DFT results

| Crystal | Space group | Theory | Volume [Å³/atom] |
|---|---|---|---|
| Rb2SiSeS2 | P-1, #2 | r2SCAN+rVV10 | 31 |